First-principles data

[r²SCAN] Al5C3N (P63/mmc), pair of C_N and N_C antisite defects, charge: 0: swap energy ΔE_swap for two nearby atoms = -0.05 eV
[r²SCAN] ZrPt3Al2 (P63/mmc), (10-10)-oriented surface, a half layer of ZrPt termination above PtAl: surface relaxation Δz of the outer Zr atoms (relative to the slab center, outward positive) = -0.27 Å, surface relaxation Δz of the outer Pt atoms (relative to the slab center, outward positive) = -0.26 Å